DFT results

Pd2IrSe2 (Ibam) by DFT-HSE06 -> computed electronic band gap E$_g$ with SOC included 0.00 eV
ordered ScSb$_{0.5}$As$_{0.5}$ (No. 194), arsenic vacancy diffusion, path: the easiest by r²SCAN on a learned potential's paths -> migration energy ΔE$_m$ 3.36 eV
zinc sulfide (110) [F$\bar{4}$3m]/V$_2$Se$_9$ (110) [C2/c] by r²SCAN+rVV10 -> ideal work of separation 0.34 J/m², shortest distance across the interface 2.41 angstrom, interface dipole 0.41 eV
scheelite scandium vanadate by DFT (LDA) -> static dielectric constant 21.9
yttrium scandate (No. 62), N$_\text{O}$, Wyckoff position 8d at (0.19, 0.57, 0.69) by DFT-HSE06 (remark: further charges may be stable) -> transition level ε(3+/2+) measured from the VBM 1.19 eV, transition level ε(3+/2+) measured down from the CBM 5.14 eV, transition level ε(2+/+) measured from the VBM 1.66 eV, transition level ε(2+/+) measured down from the CBM 4.67 eV, transition level ε(+/0) measured from the VBM 2.00 eV, transition level ε(+/0) measured down from the CBM 4.33 eV
neodymium metaphosphate (No. 20) by DFT-HSE06 (remark: 4f levels left out) -> computed direct band gap 7.50 eV
wurtzite gallium nitride (No. 186), nearest-neighbor Zn$_\text{Ga}$–V$_\text{Ga}$ pair by DFT-HSE06 (remark: Zn_Ga–v_Ga(+1) can rearrange into a lower defect; the host may rearrange around Zn_Ga–v_Ga(+1); Zn_Ga–v_Ga can rearrange into a lower defect; shallow levels aren't counted) -> highest stable q 1 e
Y$_2$PdSn (No. 11) by DFT-r2SCAN -> Pd–Sn nearest-neighbor distance 2.90 angstrom, Y–Pd nearest-neighbor distance 2.96 angstrom